Computed values

Q: What does r2SCAN give for MnMo4W3 in Im-3m, cubic?
A: The unit-cell volume is 247.5 Å³ and the number of atoms in the cell is 16.

Task: estimate the r2SCAN result for Ru4Y11Gd4CaI20 in P1, triclinic.
Answer: unit-cell volume 1410 Å³ and number of atoms in the cell 40